Formula & Symmetry & Functional & Remark & Result \\
\hline
rhombohedral ordered Mg$_{0.4}$Cd$_{0.6}$Se$_{0.2}$Te$_{0.8}$ & R3m & PET-MAD-S 1.6 (machine-learned potential) & - & conventional cell volume (hexagonal axes, 30 atoms) 996.3 Å³ \\
CrMo3Ru2 & R-3m & MACE-MPA-0 (machine-learned potential) & - & conventional cell volume (hexagonal axes, Z = 3) 260.6 Å³ \\
orthorhombic Si$_2$CN$_4$ & Aea2 & DFT (PBEsol) & - & conventional cell volume 374.4 Å³; number of formula units Z 4 \\
trigonal W$_2$MoSe$_4$Te$_2$ & P3m1 & SevenNet-0+D3(BJ) (machine-learned potential) & - & conventional cell volume (9 atoms) 196.9 Å³; volume per atom 21.88 Å³ \\
monoclinic Cu$_4$PtNi & Pm & MACE-MPA-0 (machine-learned potential) & - & conventional cell volume 150.2 Å³; number of atoms in the cell 12 \\
antifluorite Na$_2$O & - & PBEsol+D3(BJ) & - & conventional cell volume (12 atoms) 160.7 Å³ \\
HfNb6N7 & R-3m & LAK & - & conventional cell volume (hexagonal axes, 42 atoms) 480.5 Å³ \\
monoclinic CdZnTe$_2$ & Cm & PET-MAD-S 1.6+D3(BJ) (machine-learned potential) & - & conventional cell volume 498.4 Å³; number of formula units Z 4 \\
rhombohedral Zr$_3$C & R$\bar{3}$c & r2SCAN meta-GGA & - & conventional cell volume (hexagonal axes, 24 atoms) 457.7 Å³ \\
triclinic MoIr$_3$Co$_2$ & P$\bar{1}$ & DFT (PBEsol) & - & conventional cell volume (Z = 1) 78.63 Å³ \\
Ta2VCo3 & P63/mmc & SevenNet-0 (machine-learned potential) & - & conventional cell volume 159.8 Å³; number of formula units Z 2 \\
monoclinic YLuF$_6$ & P2/m & PET-MAD-S 1.6 (machine-learned potential) & - & conventional cell volume (Z = 1) 113.5 Å³; volume per atom 14.19 Å³ \\
rhombohedral MnNi & R$\bar{3}$m & DFT-LDA & doubtful & conventional cell volume (hexagonal axes, Z = 3) 59.90 Å³ \\
tetragonal SnWO$_5$ & I4mm & PET-OMat-S (machine-learned potential) & - & conventional cell volume 269.6 Å³; number of formula units Z 2 \\
PbAl3(BO3)4 & R32 & r2SCAN meta-GGA & - & conventional cell volume (hexagonal axes) 549.0 Å³; number of formula units Z 3 \\
orthorhombic TiC$_2$O$_6$ & C222 & DFT (PBEsol) & - & conventional cell volume 204.4 Å³; number of atoms in the cell 18; volume per atom 11.36 Å³ \\
tetragonal CuIn$_2$PSe$_2$ & I$\bar{4}$m2 & DFT (PBEsol) & - & conventional cell volume (Z = 2) 294.4 Å³ \\
orthorhombic CaGa$_2$Te$_4$ & Cccm & r2SCAN meta-GGA & - & conventional cell volume 894.2 Å³; number of atoms in the cell 28; volume per atom 31.94 Å³ \\
cubic TiTc$_2$Sb & Fm$\bar{3}$m & r2SCAN meta-GGA & - & conventional cell volume 250.2 Å³; number of atoms in the cell 16 \\
ScAlN2 & Pna21 & r2SCAN+rVV10 & - & conventional cell volume 192.7 Å³; number of atoms in the cell 16 \\
Cs2TaI6 & P-3m1 & MS-PBEl & doubtful: it relaxed to a cell whose proportions differ from the given one's by over 8% & conventional cell volume 484.1 Å³; number of atoms in the cell 9; volume per atom 53.78 Å³ \\
tetragonal Rb$_5$RhTeO$_2$ & P4/mmm & DFT-LDA & - & conventional cell volume 279.1 Å³; number of atoms in the cell 9 \\
triclinic Cd$_2$SnPbGe$_2$P$_2$As$_2$ & P1 & r2SCAN+SOC & - & conventional cell volume 244.9 Å³; number of atoms in the cell 10; volume per atom 24.49 Å³ \\
cubic LaB$_6$ & Pm$\bar{3}$m & MACE-MPA-0 (machine-learned potential) & - & conventional cell volume (7 atoms) 72.81 Å³ \\